Calculated properties

When LaLuO3(100) (Pnma) covered by SrNbO3(100) (Pnma) is calculated with r2SCAN+rVV10 with HSE06 band edges (remark: this method failed a lab check: a barrier's change between two metals on one substrate), the electron barrier height is 2.18 eV and the hole barrier height is 4.37 eV.